Computed values

- Nb₃Pt₄Ga₂ in #12: r²SCAN electronic density of states N(E_F) with SO coupling 0.33 per eV per atom
- Mn2SbAs in P-6m2: r²SCAN electronic density of states N(E_F) with SO coupling 0.44 per eV per atom
- YRhPtSi2 in P4/nmm: r²SCAN electronic density of states N(E_F) with SO coupling 0.30 per eV per atom, cohesive energy with SOC 5.96 eV/atom
- LiMoOsAl in #216: r²SCAN electronic density of states N(E_F) with SO coupling 0.08 per eV per atom
- CaTaRh₂ in #123: r²SCAN electronic density of states N(E_F) with SO coupling 0.69 per eV per atom, cohesive energy with SOC 5.55 eV/atom
- Zr₅Te₄ in #87: r²SCAN electronic density of states N(E_F) with SO coupling 0.62 per eV per atom
- PdCuSn₂ in #164: r²SCAN electronic density of states N(E_F) with SO coupling 0.31 per eV per atom
- CoRh₂Te₂ in #72: r²SCAN electronic density of states N(E_F) with SO coupling 0.61 per eV per atom
- Zr5GeSb3 in P63/mcm: r²SCAN electronic density of states N(E_F) with SO coupling 0.50 per eV per atom
- Ag3Hf3S8 in R-3m: r²SCAN electronic density of states N(E_F) with SO coupling 0.39 per eV per atom
- MnPt₂Zn₈ in #71: r²SCAN electronic density of states N(E_F) with SO coupling 0.27 per eV per atom, cohesive energy with SOC 2.61 eV/atom
- InTiTe₂ in #160: r2SCAN+rVV10 electronic density of states N(E_F) with SO coupling 0.22 per eV per atom